DFT results

With DFT-r2SCAN, we obtain for Mn2PdCuN (P4/mmm) a volume of the unit cell of 61.20 Å³, a number of formula units Z of 1 and a volume per atom of 12.24 Å³. With DFT-r2SCAN, we obtain for DyMgSn (I4/mmm) a volume of the unit cell of 304.3 Å³, a number of atoms in the cell of 12 and a volume per atom of 25.36 Å³. With MACE-MPA-0 (machine-learned potential), we obtain for As5 Ga4 In4 P3 (P3m1, No. 156) a volume of the unit cell of 410.8 Å³ and a number of atoms in the cell of 16. With PET-MAD-S 1.6 (machine-learned potential), we obtain for MgCN2 (R-3m) a volume of the unit cell (hexagonal axes, Z = 3) of 130.6 Å³ and a volume per atom of 10.88 Å³. With DFT-HSE06, we obtain for As1 Cd1 P1 Si1 (Cc, No. 9) a volume of the unit cell (Z = 4) of 360.6 Å³. Calculations on As1 Ge1 Te1 (P3m1, No. 156) with DFT-r2SCAN yield a volume of the unit cell of 161.9 Å³ and a number of formula units Z of 2. Calculations on CaMn2F6 (P42/mnm) with r2SCAN+U yield a volume of the unit cell (Z = 2) of 252.7 Å³ and a volume per atom of 14.04 Å³. With r2SCAN+U, we obtain for calcium yttrium iron oxide (CaYFeO<sub>4</sub>) (P4/nmm, No. 129) a volume of the unit cell (14 atoms) of 172.1 Å³ and a volume per atom of 12.29 Å³. Calculations on FeCoGaAl intermetallic (I-4m2, No. 119) with DFT-r2SCAN yield a volume of the unit cell (8 atoms) of 96.16 Å³ and a volume per atom of 12.02 Å³. Calculations on Ge1 N2 Sn1 (P6<sub>3</sub>/mmc, No. 194) with DFT-HSE06 yield a volume of the unit cell of 106.9 Å³ and a number of formula units Z of 2. Calculations on indium aluminum gallium fluoride (In<sub>4</sub>AlGaF<sub>12</sub>) (C2/m, No. 12) with DFT-r2SCAN yield a volume of the unit cell of 509.2 Å³ and a number of atoms in the cell of 36. With DFT-PBE, we obtain for rocksalt CsCl (Fm-3m, No. 225) a volume of the unit cell of 353.9 Å³ and a number of formula units Z of 4. With DFT-PBE, we obtain for AuHg3 (Pm-3m) a volume of the unit cell (Z = 1) of 90.54 Å³ and a volume per atom of 22.64 Å³. With DFT-PBE, we obtain for Li7SnGe (Cmmm) a volume of the unit cell (36 atoms) of 592.6 Å³. With PET-OMAD-S (machine-learned potential), we obtain for NbWTa2Ge8 (Pmmm) a volume of the unit cell of 188.0 Å³ and a number of formula units Z of 1. With DFT-r2SCAN, we obtain for nickel platinum oxide (NiPtO<sub>2</sub>) (R-3m, No. 166) a volume of the unit cell (hexagonal axes, 12 atoms) of 127.7 Å³. Calculations on Ta<sub>2</sub>CoRu<sub>5</sub> intermetallic (I4/mmm, No. 139) with DFT-PBEsol yield a volume of the unit cell (16 atoms) of 222.6 Å³ and a volume per atom of 13.92 Å³. Calculations on MgAg<sub>2</sub>Cd intermetallic (Fm-3m, No. 225) with PET-OMAD-S (machine-learned potential) yield a volume of the unit cell (16 atoms) of 285.1 Å³ and a volume per atom of 17.82 Å³. Calculations on Zr<sub>3</sub>Ni intermetallic (Pnma, No. 62) with DFT-r2SCAN yield a volume of the unit cell of 322.4 Å³ and a number of formula units Z of 4. With RPBE, we obtain for A15 Nb<sub>3</sub>Pb a volume of the unit cell of 157.8 Å³ and a number of atoms in the cell of 8. Calculations on Bi1 I1 Na2 O6 (R-3, No. 148) with r2SCAN+rVV10 yield a volume of the unit cell (hexagonal axes) of 394.5 Å³ and a number of atoms in the cell of 30. Calculations on CdV4GaC2 (P-6m2) with N12 yield a volume of the unit cell of 97.53 Å³ and a number of formula units Z of 1. With DFT-r2SCAN, we obtain for titanium palladium silicide (Ti<sub>4</sub>PdSi) (P4/mcc, No. 124) a volume of the unit cell (Z = 2) of 195.2 Å³. With r2SCAN+rVV10, we obtain for Ge3 Pb1 Si1 (Imm2, No. 44) a volume of the unit cell of 502.8 Å³ and a number of formula units Z of 4.